compound  space group  functional  remark  result
InNbO$_4$  No. 13  TM  -  cell volume (Z = 2) 146.0 Å³
CdHg$_3$Se$_3$Te  No. 160  DFT (PBEsol)  -  cell volume (hexagonal axes) 724.8 Å³; number of formula units Z 3
Al$_3$AsSb$_2$  No. 44  PET-OMat-S (machine-learned potential)  -  cell volume (12 atoms) 333.9 Å³
GaAl2As3  I-4m2  MACE-MPA-0 (machine-learned potential)  -  cell volume (12 atoms) 281.9 Å³
ScAgZnAl  No. 216  r2SCAN+rVV10  -  cell volume 267.5 Å³; number of formula units Z 4
Pb$_4$C$_3$Ge  No. 115  DFT (LDA)  -  cell volume 158.3 Å³; number of formula units Z 1
TaNb2Mo2  Cmcm  DFT (r2SCAN)  -  cell volume (20 atoms) 338.2 Å³
Fe$_2$CoNiAl$_4$  No. 123  PET-OMat-S (machine-learned potential)  -  cell volume 93.67 Å³; number of formula units Z 1
K$_3$CoF$_6$  No. 14  DFT (r2SCAN)  -  cell volume (20 atoms) 310.6 Å³; volume per atom 15.53 Å³
ordered Al$_{0.5}$In$_{0.5}$AuSb$_2$  No. 16  DFT (r2SCAN)  -  cell volume (8 atoms) 192.7 Å³
Hg2SSe  I-42d  r2SCAN+D3(BJ)  -  cell volume (16 atoms) 436.6 Å³
PrNiO2  P4/mmm  DFT (PBEsol)  -  cell volume 47.31 Å³; number of atoms in the cell 4
PbSn$_2$SeS$_2$  No. 139  r2SCAN+rVV10  -  cell volume 310.7 Å³; number of formula units Z 2; volume per atom 25.89 Å³
ordered Ta$_{0.5}$Nb$_{0.5}$Bi  No. 25  N12  -  cell volume 177.8 Å³; number of atoms in the cell 8
EuMgPd  No. 62  r2SCAN+rVV10  -  cell volume 276.0 Å³; number of formula units Z 4; volume per atom 23.00 Å³
CrPtS2  R-3m  HSE12s  doubtful: it relaxed to a cell whose proportions differ from the given one's by over 8%  cell volume (hexagonal axes, Z = 3) 213.1 Å³
Np$_2$Mo$_3$Si$_4$  No. 14  DFT (r2SCAN)  -  cell volume (18 atoms) 305.8 Å³; volume per atom 16.99 Å³
Nb$_5$SiSb$_2$  No. 62  r2SCAN+rVV10  -  cell volume (Z = 4) 592.6 Å³; volume per atom 18.52 Å³
GaNb$_4$Se$_8$  No. 216  DFT (r2SCAN)  -  cell volume (52 atoms) 1155 Å³
A15 Mo$_3$Al  -  PET-OMAD-S (machine-learned potential)  -  cell volume 119.0 Å³; number of atoms in the cell 8
MgCo$_2$B$_2$  No. 139  DFT (LDA)  -  cell volume 93.12 Å³; number of atoms in the cell 10; volume per atom 9.312 Å³
Ge4C  R-3m  DFT (r2SCAN)  -  cell volume (hexagonal axes, Z = 6) 553.0 Å³; volume per atom 18.43 Å³
CaPd$_2$Cd  No. 139  DFT (r2SCAN)  -  cell volume (8 atoms) 149.7 Å³
ScAgSn$_2$  No. 123  PET-OMAD-S (machine-learned potential)  -  cell volume 83.11 Å³; number of formula units Z 1; volume per atom 20.78 Å³